Calculated properties

cubic intermetallic TiVMoPt [No. 216] was studied in DFT (r2SCAN), where its average volume per atom equals 14.7 Å³/atom.
Within r2SCAN+rVV10 with HSE06 band edges, a film of Ir(001) on MgGa2O4(001) is found to have an electron Schottky barrier of 1.79 eV.
trigonal intermetallic Ni2PtAl3 [No. 156] (+0.5% biaxial strain in the (10-10) plane) was studied in HLE17, where its D(E) averaged from about 0.2 eV below to about 0.2 eV above E_F equals 0.435 states/eV per atom.
ZrSc3In2Al2 [I4mm] was studied in hybrid DFT (HSE06), where its calculated VBM–CBM gap equals 0.00 eV.